When MnFeGe2 (P4/mmm) (P4/mmm order with 67% unlike pairs) is calculated with PBEsol+DMFT, the Sommerfeld constant is 16.340 mJ/(mol K²).
When TaNi5 (Cmmm) is calculated with PBEsol+DMFT, the Sommerfeld constant is 13.512 mJ/(mol K²).
We ran PBEsol+DMFT on Nb3N2 (R-3c) and found that its Sommerfeld constant is 6.765 mJ/(mol K²).
When Rh2GaB2 (I4/mmm) is calculated with PBEsol+DMFT, the Sommerfeld constant is 4.145 mJ/(mol K²).
When LaNi2PC (Cmcm) is calculated with PBEsol+DMFT, the Sommerfeld constant is 12.040 mJ/(mol K²).
We ran PBEsol+DMFT on PtNi2Si4 (R-3m) and found that its Sommerfeld constant is 4.508 mJ/(mol K²).
When Sc3Ru3Ge2Si (P-62m) is calculated with PBEsol+DMFT, the Sommerfeld constant is 6.786 mJ/(mol K²).
We ran PBEsol+DMFT on Cr3FeCo8 (Cm) and found that its Sommerfeld constant is 45.53 mJ/(mol K²).